Q: What does DFT (r2SCAN) give for CuMn<sub>3</sub>Te<sub>4</sub> [#215]?
A: The largest atomic moment is 4.36 μB, the magnetisation is 0.69 T, the size of the spin polarisation at Fermi level is 100 % and the lead of parallel spins over the best other order is 17 meV per magnetic atom.

Q: What does r²SCAN+U give for nickel metavanadate [#146]?
A: The largest atomic moment is 1.64 μB, the magnetisation is 0.00 T and the lead of parallel spins over the best other order is -0.5 meV per magnetic atom.

Q: What does DFT (r2SCAN) give for Mo<sub>3</sub>Cr [#129]?
A: The largest atomic moment is 2.31 μB, the magnetisation is 0.00 T, the size of the spin polarisation at Fermi level is 0.00 % and the lead of parallel spins over the best other order is -205 meV per magnetic atom.

Task: estimate the DFT (r2SCAN) result for C15 HfCr<sub>2</sub>.
Answer: largest atomic moment 2.10 μB, magnetisation 0.00 T, size of the spin polarisation at Fermi level 0.00 % and lead of parallel spins over the best other order -16 meV per magnetic atom

Task: estimate the DFT (r2SCAN) result for Al₁₀Fe₂Tb [#63] (remark: 4f moments left out).
Answer: largest atomic moment 0.86 μB, magnetisation 0.00 T, size of the spin polarisation at Fermi level 0.00 % and lead of parallel spins over the best other order -6 meV per magnetic atom

Q: What does r²SCAN+rVV10 give for K<sub>2</sub>Ca<sub>7</sub> [#164]?
A: The largest atomic moment is 0.10 μB, the magnetisation is 0.00 T and the size of the spin polarisation at Fermi level is 0.00 %.

Task: estimate the DFT (r2SCAN) result for Ti<sub>3</sub>Re<sub>2</sub>FeO [#227] (remark: the magnetic order is undecided).
Answer: largest atomic moment 2.53 μB, magnetisation 0.00 T, size of the spin polarisation at Fermi level 0.00 % and lead of parallel spins over the best other order -43 meV per magnetic atom

Task: estimate the DFT (r2SCAN) result for Y<sub>2</sub>CuHfO<sub>6</sub> [#60].
Answer: largest atomic moment 0.53 μB, magnetisation 0.00 T and lead of parallel spins over the best other order -114 meV per magnetic atom

Q: What does DFT (r2SCAN) give for MoCoPt<sub>2</sub> [#12]?
A: The largest atomic moment is 2.08 μB and the size of the spin polarisation at Fermi level is 24 %.

Task: estimate the DFT (r2SCAN) result for Cr<sub>5</sub>Si<sub>3</sub> [#140].
Answer: largest atomic moment 2.34 μB, magnetisation 0.00 T, size of the spin polarisation at Fermi level 0.00 % and lead of parallel spins over the best other order -91 meV per magnetic atom

Task: estimate the DFT (r2SCAN) result for LiTi<sub>9</sub>Co<sub>2</sub>C<sub>9</sub> [#123] (remark: the magnetic order is undecided).
Answer: largest atomic moment 1.78 μB, magnetisation 0.00 T, size of the spin polarisation at Fermi level 0.00 % and lead of parallel spins over the best other order -4 meV per magnetic atom

Q: What does DFT (r2SCAN) give for BaGd2Se4 [Pnma] (remark: the magnetic order is undecided)?
A: The largest atomic moment is 6.99 μB, the magnetisation is 0.00 T and the lead of parallel spins over the best other order is -1 meV per magnetic atom.